DFT results

1. AgAlS$_{3}$SnTe (P1): DFT (r2SCAN) cell volume V (Z = 1) 186.6 Å³
2. BrOYb (P4/nmm): DFT (r2SCAN) cell volume V (6 atoms) 122.5 Å³
3. BaPb$_{3}$Te$_{4}$ (Cmmm): r2SCAN+rVV10 cell volume V 583.4 Å³, number of formula units Z 2
4. CMgSc$_{2}$Sn (P4/mmm): DFT-PBEsol cell volume V (Z = 1) 88.51 Å³
5. Co$_{2}$FeGa (Fm$\bar{3}$m): mBEEF cell volume V (16 atoms) 181.0 Å³
6. NbO$_{4}$Sc (P$\bar{4}$m2): DFT-PBEsol cell volume V (Z = 1) 62.53 Å³
7. MoN$_{2}$Ta (P$\bar{3}$m1): SevenNet-l3i5 (machine-learned potential) cell volume V (Z = 1) 43.67 Å³
8. AsCl$_{2}$F (Cm): rev-vdW-DF2 cell volume V (8 atoms) 200.6 Å³
9. BrF$_{6}$K (R$\bar{3}$m): AM05 cell volume V (hexagonal axes) 386.8 Å³, number of formula units Z 3
10. Sc7O6N (R-3): DFT (r2SCAN) cell volume V (hexagonal axes) 464.9 Å³, number of atoms in the cell 42
11. AsSbSn (P4/nmm): DFT (r2SCAN) cell volume V 154.9 Å³, number of atoms in the cell 6
12. BaCuN (C2/c): DFT (r2SCAN) cell volume V 743.4 Å³, number of formula units Z 12